orthorhombic LiCaP (lithium calcium phosphide) in Pnma | r2SCAN meta-GGA | principal component of the electric field gradient at the lithium site: -0.039 ×10²¹ V/m² | EFG asymmetry parameter η at the Li site: 0.79 | size of the Li NMR quadrupolar coupling CQ: 0.038 MHz | Li NQR frequency ν_NQR (highest line): 0.021 MHz | principal component of the electric field gradient at the calcium site: 1.70 ×10²¹ V/m² | EFG asymmetry parameter η at the Ca site: 0.15